crystal  symmetry  case  theory  remark  result
cubic La3GdO  Pm-3m  -  r²SCAN+rVV10  -  largest spin moment within a sphere 7.82 μB
trigonal YZnAlGe2  P3m1  -  r²SCAN  -  absorption of a small sphere in water (400 to 700 nm) 8.6 μm²/μm³; absorption of a small sphere in water (700 to 1350 nm) 3.4 μm²/μm³
tetragonal tungsten bronze K3Li2Nb5O15  P4/mbm  biaxial ε_∥ = +3%, (110) plane  PBEsol  -  mean electron mass 0.50 m_e
Rb2AgPbCl6  P21/c  -  r²SCAN+rVV10  -  states at the Fermi level 0.16 per eV per atom
tetragonal Ga2GeSe  I-42d  -  r²SCAN  -  elastic constant (C11) 91.4 GPa; elastic constant (C12) 45.7 GPa; elastic constant (C13) 42.0 GPa; elastic constant (C33) 95.6 GPa; elastic constant (C44) 44.8 GPa; elastic constant (C66) 47.8 GPa
monoclinic CrTeSe4  P2/m  -  r²SCAN+rVV10  metallic, and in good metals electrons carry most of the heat  bulk over shear modulus 1.69; longitudinal sound speed 3.33 km/s; transverse sound speed 1.92 km/s; mean sound speed 2.13 km/s; Debye temperature 220 K; minimum lattice thermal conductivity 0.48 W/(m K)
monoclinic Li3Ca2USe6  C2/m  -  r²SCAN  -  volume 23.6 Å³/atom
hexagonal Ca3MnGa3Ge2  P-62m  -  r²SCAN  -  volume 20.8 Å³/atom
CaNi6Ga6  Immm  -  r²SCAN  -  absorption of a small sphere in water (400 to 700 nm) 19 μm²/μm³; absorption of a small sphere in water (700 to 1350 nm) 3.8 μm²/μm³
monoclinic Na2Sr3CeS6  C2/m  -  r²SCAN+rVV10  -  mean Bader charge (Na) 0.86 e; mean Bader charge (Sr) 1.51 e; mean Bader charge (Ce) 1.99 e; mean Bader charge (S) -1.37 e
orthorhombic Pt2Cu3Ga8  Cmmm  -  r²SCAN  -  mean Bader charge (Pt) -1.29 e; mean Bader charge (Cu) -0.27 e; mean Bader charge (Ga) 0.42 e
tetragonal SrPdBN  P4/nmm  -  r²SCAN  -  permittivity at 633 nm (ε1) 7.0; permittivity at 633 nm (ε2) 5.7
Cs2Na3Cl5  Immm  -  r²SCAN+rVV10  -  calculated band gap 4.89 eV
alpha-VIr (1 0 0)  Cmmm  a half layer of Ir termination above V  r²SCAN  -  outer atoms move out from slab middle (Ir) -0.19 Å
rhombohedral YHf2Fe9  R-3m  -  r²SCAN  -  energy of formation -0.14 eV/atom
cubic InAl7As8  F-43m  -  r²SCAN  -  density 3.98 g/cm³; energy above competing phases 9 meV/atom; cohesive energy 3.74 eV/atom
K2Cu3US5  Cmcm  at 300 K  r²SCAN  metallic, and in good metals electrons carry most of the heat; the lattice part leaves out scattering by electrons, so may be too high  lattice thermal conductivity within one 100 nm grain (a) 2.2 W/(m K); lattice thermal conductivity within one 100 nm grain (b) 0.51 W/(m K); lattice thermal conductivity within one 100 nm grain (c) 0.85 W/(m K)
tetragonal Fe3Zn2  I4/mmm  -  r²SCAN  -  net moment 0.00 μB/atom
cubic ZrNi4Sn  F-43m  -  r²SCAN+DMFT at 600 K with a fixed double counting  -  magnetic ions' share of the states at the poorer edge of the gap by DMFT, taken as 0 if there is no gap or a wide band sets it 0.00 %
monoclinic Bi2SnS4  C2/m  -  r²SCAN+rVV10  -  elastic constant (C44) 21.5 GPa; elastic constant (C55) 20.9 GPa; elastic constant (C66) 14.6 GPa; elastic constant (C15) 2.4 GPa; elastic constant (C25) -1.2 GPa; elastic constant (C35) 4.5 GPa
cubic Ag2HfSO6  Fm-3m  at a pressure of 10 GPa  LAK  -  mean electron mass 0.34 m_e
monoclinic In2CuAg  Pm  -  HISS  -  density of states within about 0.2 eV of the Fermi level 0.287 states/eV per atom
Sc2Fe2CSn2  C2/m  no spin  r²SCAN  -  volume 16.7 Å³/atom
tetragonal MnPd4PtP  P4/mmm  -  PBEsol  -  electron phonon coupling lambda (carriers by spin, minority) 0.092; transport electron phonon coupling (carriers by spin, minority) 0.094